Calculations on Bi2O3 [P-421c] with r2SCAN meta-GGA yield a cell volume V (20 atoms) of 346.8 Å³. With r2SCAN meta-GGA, we obtain for HfMoN2 [P-6m2] a cell volume V (Z = 1) of 42.99 Å³. With HSE06 hybrid DFT, we obtain for Sc6Cr2InS3 [C2/m] (remark: not the ground state) a cell volume V of 488.7 Å³ and a number of formula units Z of 2. With r²SCAN+U, we obtain for SrNi4O8 [R-3m] a cell volume V (hexagonal axes, 39 atoms) of 498.4 Å³. With PBE+U, we obtain for double perovskite Gd2ZnTiO6 a cell volume V (Z = 2) of 240.6 Å³. With Stillinger-Weber (force field), we obtain for ordered Cd0.75Hg0.25Te [Pc] a cell volume V of 542.6 Å³, a number of atoms in the cell of 16 and a volume per atom of 33.91 Å³. With r²SCAN+rVV10, we obtain for AuSBr7 [Cm] a cell volume V of 585.0 Å³ and a number of atoms in the cell of 18. Calculations on Cs2HfSe3 [Cmcm] with GGA-PBE yield a cell volume V of 924.5 Å³ and a number of formula units Z of 4. Calculations on Pd4Ag2ZnGa [P4/mmm] with r²SCAN+SOC yield a cell volume V (8 atoms) of 120.5 Å³. With DFT-LDA, we obtain for AgSbI4 [P3m1] a cell volume V (Z = 1) of 191.4 Å³ and a volume per atom of 31.91 Å³. With GGA-PBEsol, we obtain for CaH4O2Br2 [C2/m] a cell volume V of 331.4 Å³ and a number of atoms in the cell of 18. With r²SCAN+rVV10, we obtain for AgSbP2Se6 [R3] a cell volume V (hexagonal axes, 30 atoms) of 758.4 Å³.